compound & space group & functional & remark & bulk over shear modulus & longitudinal sound speed [km/s] & transverse sound speed [km/s] & mean sound speed [km/s] & Debye temperature [K] & minimum lattice thermal conductivity [W/(m K)] \\
\hline
Ba2ScInSe5 & Cmc21 & r2SCAN+rVV10 & - & 1.76 & 3.73 & 2.12 & 2.36 & 229 & 0.47 \\
Sr2IrC & Immm & r2SCAN+rVV10 & metallic, and in good metals electrons carry most of the heat & 1.86 & 3.57 & 2.00 & 2.22 & 215 & 0.44 \\
Sr2PdZn3 & Pmm2 & r²SCAN & metallic, and in good metals electrons carry most of the heat & 2.54 & 3.55 & 1.81 & 2.02 & 207 & 0.47 \\
Ca3Au2Sn2 & C2/m & r²SCAN & metallic, and in good metals electrons carry most of the heat & 1.99 & 3.54 & 1.94 & 2.16 & 215 & 0.46 \\
BaSn2O3 & C2/c & r²SCAN & - & 2.38 & 3.48 & 1.81 & 2.02 & 218 & 0.52 \\
magnesium sulphide & F-43m & r²SCAN & - & 2.82 & 6.53 & 3.21 & 3.60 & 379 & 0.90 \\
Y3Zn2Ga7 & Cmmm & r²SCAN & metallic, and in good metals electrons carry most of the heat & 1.50 & 4.86 & 2.89 & 3.20 & 356 & 0.83 \\
Ca2NiPt4Ga3 & P-4m2 & r²SCAN & metallic, and in good metals electrons carry most of the heat & 3.52 & 4.04 & 1.84 & 2.07 & 235 & 0.62 \\